1. IrTi2Hf (space group Immm), 193Ir Mössbauer spectrum: DFT-r2SCAN Ir Mössbauer isomer shift with respect to iridium metal 1.81 mm/s